Pd3AgAu3 (space group P63/m) by r2SCAN -> N(E$_{F}$) 0.35 per eV per atom
MgAu$_{2}$HfS$_{4}$ (space group C2/c) by HSEsol -> formation energy per atom -1.04 eV/atom
T2-MgAl$_{2}$C$_{2}$, p-type transport by HSE06+SOC -> thermopower at 300 K for a doping level of 1e+18 cm⁻³ 604 uV/K, thermopower at 300 K for a doping level of 1e+19 cm⁻³ 406 uV/K, thermopower at 300 K for a doping level of 1e+20 cm⁻³ 209 uV/K, thermopower at 300 K for a doping level of 1e+21 cm⁻³ 43 uV/K
Eu2Mo3O10(SeO3)2·H2O (space group P21/m) by r2SCAN -> magnetization M 0.46 μ_B/atom
Fr$_{2}$S$_{2}$ (space group Immm) by r2SCAN+rVV10 -> calculated smallest valence-to-conduction band separation at the same k-point 1.80 eV, calculated band gap in the presence of spin-orbit coupling 1.59 eV, calculated smallest direct gap including spin–orbit coupling (SOC) 1.80 eV
Ni$_{2}$InAs (space group Pmmn) by r2SCAN -> calculated E$_{g}$ 0.00 eV
Mg$_{2}$PtSi (space group P6$_{3}$/mmc), p-type transport by r2SCAN+SOC (remark: The undoped crystal's own electrons and holes change the coefficient by 10 μV/K or more up to 10²¹ per cm³ at 300 K, up to 10²¹ at 600 K and up to 10²¹ at 900 K, and the second set's often at heavier doping and lower temperature too. Those values hang on the overlap, and on giving electrons and holes the same relaxation time) -> maximum PF/τ at 600 K 0.30 ×10¹⁰ W/(m K² s)
8H-ZnS by r2SCAN -> u$_{rms}$,∥c(Zn, 298 K) 0.102 angstrom, u$_{rms}$ of Zn perpendicular to c at 298 K 0.102 angstrom, u$_{rms}$,∥c(S, 298 K) 0.090 angstrom, u$_{rms}$ of S perpendicular to c at 298 K 0.090 angstrom
Bi$_{2}$Te$_{3}$ (space group P$\bar{3}$m1) by HSE06 -> calculated smallest valence-to-conduction band separation at the same k-point 1.03 eV [experiment: Bi2Te3 (R-3m): smallest direct gap 0.18 eV]
Ag$_{2}$AlF$_{5}$ (space group Immm) by r2SCAN -> high-frequency dielectric constant 2.64, ε$_{0}$ − ε$_{∞}$ 4.19, RI 1.62, optical anisotropy Δn 0.059, below-bandgap Fresnel reflectance 0.057, electronic polarizability volume 8.70 Å³ per formula unit
Au$_{4}$In$_{2}$SnSb (space group Fmmm) by r2SCAN -> tin 5s occupation number per atom 1.7, Sn 5s-band center vs. E$_{F}$ (occupied states) -7.10 eV, tin 5p occupation number per atom 2.5, Sn 5p-band center vs. E$_{F}$ (occupied states) -3.48 eV, antimony 5s occupation number per atom 1.8, Sb 5s-band center vs. E$_{F}$ (occupied states) -9.24 eV
SrRu$_{2}$S$_{4}$O$_{2}$ (space group C2) by MACE-MPA-0 (machine-learned potential) (remark: doubtful: it relaxed to a cell whose proportions differ from the given one's by over 8%) -> min. optical phonon freq. at Γ (imag. as negative) -32.06 cm⁻¹
P4/nmm SnO(001) on Fm-3m PbS(100) by r2SCAN+rVV10 -> work of interfacial separation 0.321 J/m2, d$_{min}$ (film–substrate) 3.54 angstrom, dipole potential step across the interface -0.0907 eV
BeZn$_{3}$S$_{4}$ (space group P$\bar{4}$m2) by WC -> average volume per atom 17.9 Å³ per atom
Cs$_{4}$CuSb$_{2}$Cl$_{12}$ (space group C2/m) by r2SCAN+U+rVV10 -> average QTAIM charge of Cs 0.88 e, average QTAIM charge of Cu 0.92 e, average QTAIM charge of Sb 1.71 e, average QTAIM charge of Cl -0.65 e
NaSH (space group P2$_{1}$/m), electrons in the conduction band by r2SCAN+SOC -> maximum S²σ/τ at 300 K for abs(S) ≥ 100 μV/K 3.0 ×10¹⁰ W/(m K² s), maximum S²σ/τ at 600 K for abs(S) ≥ 100 μV/K 15 ×10¹⁰ W/(m K² s)
2H delafossite AgCoO$_{2}$, O self-interstitial by r2SCAN with HSE06 band edges (remark: further charges may be stable) -> zero-phonon transition energy for hole capture by the q = -1 defect 2.43 eV, lattice reorganization energy λ (h⁺ capture, initial q = -1) 0.76 eV, PL peak position for radiative hole capture by the -1 charge state 1.67 eV, free-to-bound emission linewidth at 300 K (hole capture in charge state -1) 0.47 eV
HfNi$_{9}$Sn$_{2}$ (space group P4/mmm) by r2SCAN -> CIE 1976 lightness 82, a* value 2, color parameter b* 10, C* (CIELAB color) 10
K2La(NO3)5·2H2O (space group Fdd2) by r2SCAN shifted to the HSE06 gap -> index of refraction along a at a wavelength of 589 nm 1.66, RI at 589 nm (along b) 1.56, real part of the refractive index for E ∥ c at 589 nm 1.60 [experiment: refractive index 1.495 (single crystal, at 647.6 nm, least principal value), refractive index 1.5297 (single crystal, at 365 nm, least principal value)]
C8H16N2O6 (space group P21/c) by HSE06 -> calculated smallest valence-to-conduction band separation at the same k-point 4.57 eV, calculated band gap in the presence of spin-orbit coupling 4.57 eV
F-43m BeTe(110) on Fm-3m BaO(100) by r2SCAN+rVV10 -> work of interfacial separation 0.249 J/m2, d$_{min}$ (film–substrate) 3.70 angstrom, dipole potential step across the interface 0.339 eV
BaCo$_{2}$Sn$_{2}$O$_{7}$ (space group C2/m) by r2SCAN+U -> density of states effective mass for electrons 0.30 m₀, effective density of states in the conduction band at 300 K 4.1e+18 cm^-3, CB1–CB2 separation within the CBM spin channel 1.64 eV, hole effective mass m$_{p}$* 7.5 m₀, hole DOS mass m$_{dh}$ 6.5 m₀, valence-band effective DOS at 300 K 4.2e+20 cm^-3
PbB2HfS6 (space group R-3) by HSE06 -> calculated E$_{g}$ 2.18 eV
Sr2CaMg6 (space group P6/mmm) by r2SCAN -> interband part of Im ε(ω) at a photon energy of 0.5 eV 100, interband part of Im ε(ω) at a photon energy of 0.75 eV 52, interband part of Im ε(ω) at a photon energy of 1 eV 29, interband part of Im ε(ω) at a photon energy of 1.25 eV 18, interband part of Im ε(ω) at a photon energy of 1.5 eV 9.1, interband part of Im ε(ω) at a photon energy of 2 eV 7.5